HSE06, intrinsic part, bands filled at 300 K predicts that cubic PtSbSe in No. 198 has a spin Hall conductivity in HSE06 of -200 ħ/e S/cm and a spin Hall conductivity in HSE06 with the spin along its own flow of 97 ħ/e S/cm.